Calculated properties

CoNi$_{7}$ (Fm$\bar{3}$m, no. 225)
functional: r²SCAN
vibrational entropy (50 K): 8.0 J/(mol K)
vibrational entropy (100 K): 48.0 J/(mol K)
vibrational entropy (200 K): 140.8 J/(mol K)
vibrational entropy (298 K): 210.4 J/(mol K)
vibrational entropy (600 K): 343.2 J/(mol K)
vibrational entropy (1000 K): 444.0 J/(mol K)

Ca2Ga2O2Se3 (P-3m1)
functional: r²SCAN+rVV10
vibrational entropy (50 K): 24.3 J/(mol K)
vibrational entropy (100 K): 81.9 J/(mol K)
vibrational entropy (200 K): 187.2 J/(mol K)
vibrational entropy (298 K): 263.7 J/(mol K)
vibrational entropy (600 K): 410.4 J/(mol K)
vibrational entropy (1000 K): 522.0 J/(mol K)

MgTeO$_{4}$ (Cmmm, no. 65)
functional: r²SCAN
vibrational entropy (50 K): 3.6 J/(mol K)
vibrational entropy (100 K): 17.4 J/(mol K)
vibrational entropy (200 K): 55.8 J/(mol K)
vibrational entropy (298 K): 93.0 J/(mol K)
vibrational entropy (600 K): 178.8 J/(mol K)
vibrational entropy (1000 K): 250.8 J/(mol K)

ScGaS$_{3}$ (Pnma, no. 62)
functional: r²SCAN
vibrational entropy (50 K): 11.5 J/(mol K)
vibrational entropy (100 K): 39.0 J/(mol K)
vibrational entropy (200 K): 94.0 J/(mol K)
vibrational entropy (298 K): 136.0 J/(mol K)
vibrational entropy (600 K): 217.5 J/(mol K)
vibrational entropy (1000 K): 280.0 J/(mol K)

NiGa$_{2}$GeO$_{6}$ (C2/c, no. 15)
functional: r²SCAN+U
vibrational entropy (50 K): 6 J/(mol K)
vibrational entropy (100 K): 32 J/(mol K)
vibrational entropy (200 K): 100 J/(mol K)
vibrational entropy (298 K): 164 J/(mol K)
vibrational entropy (600 K): 309 J/(mol K)
vibrational entropy (1000 K): 429 J/(mol K)

C6ON2S4F (Cmc21)
functional: r²SCAN+rVV10
vibrational entropy (50 K): 29 J/(mol K)
vibrational entropy (100 K): 76 J/(mol K)
vibrational entropy (200 K): 158 J/(mol K)
vibrational entropy (298 K): 230 J/(mol K)
vibrational entropy (600 K): 400 J/(mol K)
vibrational entropy (1000 K): 556 J/(mol K)

K2ScSi4O10F (I4/m)
functional: r²SCAN
vibrational entropy (50 K): 25 J/(mol K)
vibrational entropy (100 K): 88 J/(mol K)
vibrational entropy (200 K): 220 J/(mol K)
vibrational entropy (298 K): 328 J/(mol K)
vibrational entropy (600 K): 574 J/(mol K)
vibrational entropy (1000 K): 785 J/(mol K)

Y3Cu4Si4 (Immm)
functional: r²SCAN
vibrational entropy (50 K): 24 J/(mol K)
vibrational entropy (100 K): 96 J/(mol K)
vibrational entropy (200 K): 230 J/(mol K)
vibrational entropy (298 K): 327 J/(mol K)
vibrational entropy (600 K): 509 J/(mol K)
vibrational entropy (1000 K): 648 J/(mol K)

IrGe (Pnma, no. 62)
functional: r²SCAN
vibrational entropy (50 K): 8.6 J/(mol K)
vibrational entropy (100 K): 25.8 J/(mol K)
vibrational entropy (200 K): 53.2 J/(mol K)
vibrational entropy (298 K): 71.4 J/(mol K)
vibrational entropy (600 K): 105.4 J/(mol K)
vibrational entropy (1000 K): 130.6 J/(mol K)

lanthanum(III) formate (La(HCO$_{2}$)$_{3}$) (R3m, no. 160)
functional: r²SCAN
vibrational entropy (50 K): 17 J/(mol K)
vibrational entropy (100 K): 64 J/(mol K)
vibrational entropy (200 K): 153 J/(mol K)
vibrational entropy (298 K): 218 J/(mol K)
vibrational entropy (600 K): 363 J/(mol K)
vibrational entropy (1000 K): 493 J/(mol K)

La2CuN2F2 (I4/mmm)
functional: r²SCAN
vibrational entropy (50 K): 14.0 J/(mol K)
vibrational entropy (100 K): 51.8 J/(mol K)
vibrational entropy (200 K): 128.1 J/(mol K)
vibrational entropy (298 K): 186.2 J/(mol K)
vibrational entropy (600 K): 299.6 J/(mol K)
vibrational entropy (1000 K): 387.1 J/(mol K)

ZnMnAl$_{4}$Se$_{8}$ (C2, no. 5)
functional: r²SCAN
vibrational entropy (50 K): 57 J/(mol K)
vibrational entropy (100 K): 162 J/(mol K)
vibrational entropy (200 K): 333 J/(mol K)
vibrational entropy (298 K): 455 J/(mol K)
vibrational entropy (600 K): 687 J/(mol K)
vibrational entropy (1000 K): 862 J/(mol K)

NaNdO$_{2}$ (I4$_{1}$/amd, no. 141)
functional: r²SCAN
vibrational entropy (50 K): 8.4 J/(mol K)
vibrational entropy (100 K): 28.0 J/(mol K)
vibrational entropy (200 K): 69.2 J/(mol K)
vibrational entropy (298 K): 101.2 J/(mol K)
vibrational entropy (600 K): 165.6 J/(mol K)
vibrational entropy (1000 K): 215.6 J/(mol K)

MgNiP$_{2}$O$_{7}$ (P$\bar{1}$, no. 2)
functional: r²SCAN+U
vibrational entropy (50 K): 7 J/(mol K)
vibrational entropy (100 K): 34 J/(mol K)
vibrational entropy (200 K): 101 J/(mol K)
vibrational entropy (298 K): 163 J/(mol K)
vibrational entropy (600 K): 309 J/(mol K)
vibrational entropy (1000 K): 436 J/(mol K)

double perovskite strontium zinc tungstate (Sr2ZnWO6) (P2$_{1}$/c, no. 14)
functional: r²SCAN
vibrational entropy (50 K): 19 J/(mol K)
vibrational entropy (100 K): 69 J/(mol K)
vibrational entropy (200 K): 163 J/(mol K)
vibrational entropy (298 K): 237 J/(mol K)
vibrational entropy (600 K): 391 J/(mol K)
vibrational entropy (1000 K): 514 J/(mol K)

BaY2O4 (Cmcm)
functional: r²SCAN
vibrational entropy (50 K): 12.6 J/(mol K)
vibrational entropy (100 K): 44.1 J/(mol K)
vibrational entropy (200 K): 112.0 J/(mol K)
vibrational entropy (298 K): 167.3 J/(mol K)
vibrational entropy (600 K): 278.6 J/(mol K)
vibrational entropy (1000 K): 365.4 J/(mol K)

trisodium orthoborate (Na$_{3}$BO$_{3}$) (P2$_{1}$/c, no. 14)
functional: r²SCAN
vibrational entropy (50 K): 7.7 J/(mol K)
vibrational entropy (100 K): 35.7 J/(mol K)
vibrational entropy (200 K): 95.2 J/(mol K)
vibrational entropy (298 K): 142.8 J/(mol K)
vibrational entropy (600 K): 243.6 J/(mol K)
vibrational entropy (1000 K): 326.2 J/(mol K)

Zn(AsF6)2 (P-1)
functional: r²SCAN+rVV10
vibrational entropy (50 K): 32 J/(mol K)
vibrational entropy (100 K): 94 J/(mol K)
vibrational entropy (200 K): 220 J/(mol K)
vibrational entropy (298 K): 326 J/(mol K)
vibrational entropy (600 K): 550 J/(mol K)
vibrational entropy (1000 K): 732 J/(mol K)

TmBi$_{2}$O$_{4}$I (P4/mmm, no. 123)
functional: r²SCAN
vibrational entropy (50 K): 32.0 J/(mol K)
vibrational entropy (100 K): 85.6 J/(mol K)
vibrational entropy (200 K): 172.0 J/(mol K)
vibrational entropy (298 K): 236.0 J/(mol K)
vibrational entropy (600 K): 364.0 J/(mol K)
vibrational entropy (1000 K): 463.2 J/(mol K)

MgGa$_{2}$Te$_{4}$ (I$\bar{4}$, no. 82)
functional: r²SCAN+rVV10
vibrational entropy (50 K): 51.1 J/(mol K)
vibrational entropy (100 K): 119.7 J/(mol K)
vibrational entropy (200 K): 219.1 J/(mol K)
vibrational entropy (298 K): 284.2 J/(mol K)
vibrational entropy (600 K): 403.2 J/(mol K)
vibrational entropy (1000 K): 491.4 J/(mol K)

Tb3Mn2C6 (P63/m)
functional: r²SCAN
vibrational entropy (50 K): 19 J/(mol K)
vibrational entropy (100 K): 65 J/(mol K)
vibrational entropy (200 K): 155 J/(mol K)
vibrational entropy (298 K): 229 J/(mol K)
vibrational entropy (600 K): 387 J/(mol K)
vibrational entropy (1000 K): 518 J/(mol K)

zinc hexafluorostannate (ZnSnF$_{6}$) (R$\bar{3}$, no. 148)
functional: r²SCAN
vibrational entropy (50 K): 16.8 J/(mol K)
vibrational entropy (100 K): 57.6 J/(mol K)
vibrational entropy (200 K): 136.8 J/(mol K)
vibrational entropy (298 K): 198.4 J/(mol K)
vibrational entropy (600 K): 324.8 J/(mol K)
vibrational entropy (1000 K): 423.2 J/(mol K)

Mn$_{4}$GaAl (P$\bar{1}$, no. 2)
functional: r²SCAN
vibrational entropy (50 K): 12.0 J/(mol K)
vibrational entropy (100 K): 52.8 J/(mol K)
vibrational entropy (200 K): 129.0 J/(mol K)
vibrational entropy (298 K): 183.0 J/(mol K)
vibrational entropy (600 K): 283.2 J/(mol K)
vibrational entropy (1000 K): 358.8 J/(mol K)

LiScPdGe (F$\bar{4}$3m, no. 216)
functional: r²SCAN
vibrational entropy (50 K): 9.2 J/(mol K)
vibrational entropy (100 K): 34.4 J/(mol K)
vibrational entropy (200 K): 81.2 J/(mol K)
vibrational entropy (298 K): 115.6 J/(mol K)
vibrational entropy (600 K): 181.2 J/(mol K)
vibrational entropy (1000 K): 231.6 J/(mol K)